| Formula | Space group | Case | Theory | Result |
|---|---|---|---|---|
| CaCu₂Ag₂ | #139 | - | PET-OMat-S (machine-learned potential) | Voigt–Reuss–Hill shear modulus 16.64 GPa; Young's modulus E in the Hill approximation 46.09 GPa; elastic constant C11 73.59 GPa; elastic constant C12 57.03 GPa; elastic constant C13 63.37 GPa; elastic constant C33 98.10 GPa |
| CsNaMg₂Sb₂ | #99 | - | PET-OMat-S (machine-learned potential) | Voigt–Reuss–Hill shear modulus 8.74 GPa; Young's modulus E in the Hill approximation 21.86 GPa; elastic constant C11 42.86 GPa; elastic constant C12 3.04 GPa; elastic constant C13 6.39 GPa; elastic constant C33 20.20 GPa |
| Ti₄Fe₃RuAl₈ | #215 | - | MACE-MPA-0+D3(BJ) (machine-learned potential) | Voigt–Reuss–Hill shear modulus 51.63 GPa; Young's modulus E in the Hill approximation 141.9 GPa; max. Γ phonon freq. (computed cell) 426.1 cm^-1; TiRuAl₂–TiFeAl₂ mixing energy (F-43m endmembers as reference) -0.947 meV/atom; Poisson's ratio (Hill) 0.374; longitudinal sound velocity vl (polycrystalline) 7.043 km/s |
| BaFeSO₆ | #149 | - | PBEsol | Voigt–Reuss–Hill shear modulus 54.69 GPa; Young's modulus E in the Hill approximation 143.2 GPa; elastic constant C11 254.2 GPa; elastic constant C12 110.2 GPa; elastic constant C13 63.04 GPa; elastic constant C33 175.5 GPa |
| HfAgSi₂ | #129 | in the HfCuSi₂ lattice | HSE06 | Voigt–Reuss–Hill shear modulus 101.3 GPa; Young's modulus E in the Hill approximation 258.2 GPa; elastic constant C11 309.9 GPa; elastic constant C12 185.1 GPa; elastic constant C13 123.3 GPa; elastic constant C33 257.3 GPa |
| CdZnHg₂SeTe₃ | #8 | - | PET-OMAD-S (machine-learned potential) | Voigt–Reuss–Hill shear modulus 14.08 GPa; Young's modulus E in the Hill approximation 38.14 GPa; max. Γ phonon freq. (computed cell) 190.3 cm^-1; CdHg₃SeTe₃–CdZn₃SeTe₃ mixing energy (R3m endmembers as reference) 3.180 meV/atom; Poisson's ratio (Hill) 0.354; longitudinal sound velocity vl (polycrystalline) 3.002 km/s |
| In3Al3P2Sb4 | P3m1 | - | PET-MAD-S 1.6 (machine-learned potential) | Voigt–Reuss–Hill shear modulus 25.44 GPa; Young's modulus E in the Hill approximation 65.72 GPa; elastic constant C11 88.12 GPa; elastic constant C12 34.09 GPa; elastic constant C13 31.22 GPa; elastic constant C33 105.0 GPa |
| Y₄BiAsO₄ | #65 | - | MACE-MPA-0 (machine-learned potential) | Voigt–Reuss–Hill shear modulus 30.50 GPa; Young's modulus E in the Hill approximation 81.94 GPa; max. Γ phonon freq. (computed cell) 582.5 cm^-1; Poisson's ratio (Hill) 0.343; longitudinal sound velocity vl (polycrystalline) 4.626 km/s; S-wave velocity of the polycrystalline material 2.260 km/s |
| Y₆HfTiO₂ | #51 | superlattice, 2/2 stacking | MACE-MPA-0 (machine-learned potential) | Voigt–Reuss–Hill shear modulus 45.19 GPa; Young's modulus E in the Hill approximation 113.4 GPa; Poisson's ratio (Hill) 0.254; longitudinal sound velocity vl (polycrystalline) 4.845 km/s; S-wave velocity of the polycrystalline material 2.781 km/s; θD^el 325.8 K |
| LaFe₂Pb | #194 | - | MACE-MPA-0 (machine-learned potential) | Voigt–Reuss–Hill shear modulus 19.43 GPa; Young's modulus E in the Hill approximation 52.12 GPa; elastic constant C11 119.5 GPa; elastic constant C12 88.18 GPa; elastic constant C13 19.75 GPa; elastic constant C33 61.94 GPa |
| RuRh₄Al₅ | #123 | - | SevenNet-0 (machine-learned potential) | Voigt–Reuss–Hill shear modulus 57.37 GPa; Young's modulus E in the Hill approximation 157.2 GPa; elastic constant C11 261.9 GPa; elastic constant C12 174.6 GPa; elastic constant C13 171.6 GPa; elastic constant C33 263.6 GPa |
| CoNi5 | Cmmm | - | EAM (force field) | Voigt–Reuss–Hill shear modulus 81.69 GPa; Young's modulus E in the Hill approximation 212.8 GPa; Poisson's ratio (Hill) 0.303; longitudinal sound velocity vl (polycrystalline) 5.692 km/s; S-wave velocity of the polycrystalline material 3.027 km/s; θD^el 453.6 K |
| Ru7Co | Fm-3m | - | SevenNet-l3i5 (machine-learned potential) | Voigt–Reuss–Hill shear modulus 90.73 GPa; Young's modulus E in the Hill approximation 248.1 GPa; elastic constant C11 384.8 GPa; elastic constant C12 273.6 GPa; elastic constant C44 126.0 GPa; Poisson's ratio (Hill) 0.367 |
| V₅Ga | #65 | - | PET-OMat-S (machine-learned potential) | Voigt–Reuss–Hill shear modulus 57.51 GPa; Young's modulus E in the Hill approximation 154.6 GPa; Poisson's ratio (Hill) 0.344; longitudinal sound velocity vl (polycrystalline) 6.064 km/s; S-wave velocity of the polycrystalline material 2.955 km/s; θD^el 413.8 K |
| Hg₃ZnTe₄ | #38 | - | MACE-MPA-0 (machine-learned potential) | Voigt–Reuss–Hill shear modulus 15.00 GPa; Young's modulus E in the Hill approximation 39.55 GPa; Poisson's ratio (Hill) 0.318; longitudinal sound velocity vl (polycrystalline) 2.845 km/s; S-wave velocity of the polycrystalline material 1.469 km/s; θD^el 149.5 K |
| In2Al4As5Sb | P3m1 | - | SOGGA | Voigt–Reuss–Hill shear modulus 30.78 GPa; Young's modulus E in the Hill approximation 79.57 GPa; elastic constant C11 108.1 GPa; elastic constant C12 46.07 GPa; elastic constant C13 34.56 GPa |
| BaTeF₆ | #12 | - | PBEsol | Voigt–Reuss–Hill shear modulus 11.50 GPa; Young's modulus E in the Hill approximation 27.82 GPa; Poisson's ratio (Hill) 0.210; longitudinal sound velocity vl (polycrystalline) 3.151 km/s; S-wave velocity of the polycrystalline material 1.910 km/s |
| Ga₃B₄P₇ | #119 | - | MACE-MPA-0 (machine-learned potential) | Voigt–Reuss–Hill shear modulus 54.66 GPa; Young's modulus E in the Hill approximation 139.3 GPa; elastic constant C11 168.8 GPa; elastic constant C12 40.62 GPa; elastic constant C13 83.74 GPa; elastic constant C33 186.5 GPa |
| chalcopyrite silver aluminium sulfide | - | - | r²SCAN | Voigt–Reuss–Hill shear modulus 20.51 GPa; Young's modulus E in the Hill approximation 56.11 GPa; elastic constant C11 92.67 GPa; elastic constant C12 61.59 GPa; elastic constant C13 61.84 GPa; elastic constant C33 83.80 GPa |
| Ga₃AlP₂As₂ | #35 | - | r²SCAN | Voigt–Reuss–Hill shear modulus 52.08 GPa; Young's modulus E in the Hill approximation 128.8 GPa; Poisson's ratio (Hill) 0.237; Vickers hardness (empirical model) 7.865 GPa; longitudinal sound velocity vl (polycrystalline) 5.912 km/s |
| CsSr₂O₆I | #146 | - | r²SCAN | Voigt–Reuss–Hill shear modulus 21.91 GPa; Young's modulus E in the Hill approximation 58.94 GPa; elastic constant C11 105.1 GPa; elastic constant C12 50.56 GPa; elastic constant C13 47.43 GPa; elastic constant C33 77.97 GPa |
| CaSc₂HfO₆ | #148 | - | PBEsol | Voigt–Reuss–Hill shear modulus 62.94 GPa; Young's modulus E in the Hill approximation 158.4 GPa; elastic constant C11 296.0 GPa; elastic constant C12 97.42 GPa; elastic constant C13 42.74 GPa |
| Pb₂STe | #12 | - | PBEsol | Voigt–Reuss–Hill shear modulus 27.27 GPa; Young's modulus E in the Hill approximation 69.28 GPa; relative energy E_rel (reference: P4/mmm structure) -54.17 meV/atom; Poisson's ratio (Hill) 0.270; longitudinal sound velocity vl (polycrystalline) 3.253 km/s; S-wave velocity of the polycrystalline material 1.825 km/s |
| Li₂BeSiSe₄ | #82 | - | PET-OMAD-S (machine-learned potential) | Voigt–Reuss–Hill shear modulus 18.65 GPa; Young's modulus E in the Hill approximation 48.76 GPa; elastic constant C11 64.90 GPa; elastic constant C12 25.15 GPa; elastic constant C13 37.00 GPa; elastic constant C33 51.79 GPa |